Simulation summary

| Formula | Symmetry | Method | Result |
|---|---|---|---|
| Mn3B4 | Immm | r²SCAN | elastic constant (C11) 555 GPa; elastic constant (C12) 140 GPa; elastic constant (C13) 115 GPa; elastic constant (C22) 378 GPa; elastic constant (C23) 121 GPa; elastic constant (C33) 533 GPa |
| ordered Mg0.125Zn0.875O | #8 | r²SCAN | elastic constant (C11) 212 GPa; elastic constant (C12) 111 GPa; elastic constant (C13) 111 GPa; elastic constant (C22) 208 GPa; elastic constant (C23) 126 GPa; elastic constant (C33) 208 GPa |
| AuITe2 | #51 | r2SCAN+rVV10 | elastic constant (C11) 43.9 GPa; elastic constant (C12) 25.4 GPa; elastic constant (C13) 29.6 GPa; elastic constant (C22) 97.3 GPa; elastic constant (C23) 30.7 GPa; elastic constant (C33) 57.0 GPa |
| Au4Sc3Zr | #166 | r²SCAN | elastic constant (C11) 169 GPa; elastic constant (C12) 89.8 GPa; elastic constant (C13) 98.2 GPa; elastic constant (C33) 172 GPa; elastic constant (C44) 29.8 GPa; elastic constant (C14) -12.0 GPa |
| CrIr5 | #65 | r²SCAN | elastic constant (C44) 261 GPa; elastic constant (C55) 271 GPa; elastic constant (C66) 261 GPa |
| ScHfNi2Ga4 | Amm2 | r²SCAN | elastic constant (C11) 208 GPa; elastic constant (C12) 124 GPa; elastic constant (C13) 74.3 GPa; elastic constant (C22) 246 GPa; elastic constant (C23) 63.8 GPa; elastic constant (C33) 255 GPa |
| P2PdSi3 | #1 | r²SCAN | elastic constant (C11) 175 GPa; elastic constant (C12) 70.6 GPa; elastic constant (C13) 90.1 GPa; elastic constant (C22) 237 GPa; elastic constant (C23) 56.2 GPa; elastic constant (C33) 205 GPa |
| CrN4Zn3 | #31 | r²SCAN | elastic constant (C11) 260 GPa; elastic constant (C12) 128 GPa; elastic constant (C13) 111 GPa; elastic constant (C22) 262 GPa; elastic constant (C23) 109 GPa; elastic constant (C33) 308 GPa |
| Ni4SnU | #216 | r²SCAN | elastic constant (C11) 209 GPa; elastic constant (C12) 134 GPa; elastic constant (C44) 57.1 GPa |
| Ag3Se4Ta | #215 | r2SCAN+rVV10 and r2SCAN | elastic constant (C11) 48.7 GPa; elastic constant (C12) 11.1 GPa; elastic constant (C44) 5.7 GPa |
| Heusler InLuPd2 | #225 | r²SCAN | elastic constant (C11) 158 GPa; elastic constant (C12) 106 GPa; elastic constant (C44) 56.4 GPa |
| CoO8SbSr4 | #65 | r2SCAN+U | elastic constant (C44) 56.3 GPa; elastic constant (C55) 78.8 GPa; elastic constant (C66) 61.0 GPa |
| CaIn5La6 | #71 | r²SCAN | elastic constant (C44) 30.0 GPa; elastic constant (C55) 2.3 GPa; elastic constant (C66) 33.9 GPa |
| As4Pd4Y3 | #71 | r²SCAN | elastic constant (C11) 184 GPa; elastic constant (C12) 109 GPa; elastic constant (C13) 74.8 GPa; elastic constant (C22) 142 GPa; elastic constant (C23) 76.1 GPa; elastic constant (C33) 208 GPa |
| Al11Co4 | #2 | r²SCAN | elastic constant (C24) -3.2 GPa; elastic constant (C25) 13.5 GPa; elastic constant (C26) 1.3 GPa; elastic constant (C34) 13.4 GPa; elastic constant (C35) 4.7 GPa; elastic constant (C36) 3.9 GPa |
| ScFeCoSi2 | I-4m2 | r²SCAN | elastic constant (C11) 297 GPa; elastic constant (C12) 111 GPa; elastic constant (C13) 106 GPa; elastic constant (C33) 287 GPa; elastic constant (C44) 92.8 GPa; elastic constant (C66) 123 GPa |
| Pd6ZnAl | P4/mmm | r²SCAN | elastic constant (C11) 200 GPa; elastic constant (C12) 164 GPa; elastic constant (C13) 163 GPa; elastic constant (C33) 201 GPa; elastic constant (C44) 72.2 GPa; elastic constant (C66) 72.8 GPa |
| As2O7SrZn | #14 | r²SCAN | elastic constant (C44) 30.7 GPa; elastic constant (C55) 40.0 GPa; elastic constant (C66) 42.2 GPa; elastic constant (C15) -12.0 GPa; elastic constant (C25) -11.7 GPa; elastic constant (C35) 3.0 GPa |
| SrAu2GaAl | P4/nmm | r²SCAN | elastic constant (C11) 121 GPa; elastic constant (C12) 38.0 GPa; elastic constant (C13) 71.7 GPa; elastic constant (C33) 105 GPa; elastic constant (C44) 26.3 GPa; elastic constant (C66) 20.4 GPa |
| CuNiSe2 | P-1 | r²SCAN | elastic constant (C24) 10.0 GPa; elastic constant (C25) -3.7 GPa; elastic constant (C26) 4.6 GPa; elastic constant (C34) 4.7 GPa; elastic constant (C35) 6.7 GPa; elastic constant (C36) -2.3 GPa |
| C7H6HgI2N2 | #14 | r2SCAN+rVV10 | elastic constant (C11) 19.6 GPa; elastic constant (C12) 10.7 GPa; elastic constant (C13) 5.2 GPa; elastic constant (C22) 15.9 GPa; elastic constant (C23) 8.0 GPa; elastic constant (C33) 27.0 GPa |
| NH4GdP4O12 | C2/c | r²SCAN | elastic constant (C11) 94.4 GPa; elastic constant (C12) 5.0 GPa; elastic constant (C13) 12.8 GPa; elastic constant (C22) 66.9 GPa; elastic constant (C23) 27.3 GPa; elastic constant (C33) 96.7 GPa |
| Al5Rh6Sc | #65 | r²SCAN | elastic constant (C11) 341 GPa; elastic constant (C12) 122 GPa; elastic constant (C13) 143 GPa; elastic constant (C22) 345 GPa; elastic constant (C23) 140 GPa; elastic constant (C33) 319 GPa |
| Ca4MgSe5 | #166 | r2SCAN+rVV10 | elastic constant (C11) 102 GPa; elastic constant (C12) 31.5 GPa; elastic constant (C13) 35.0 GPa; elastic constant (C33) 100 GPa; elastic constant (C44) 42.9 GPa; elastic constant (C14) 6.2 GPa |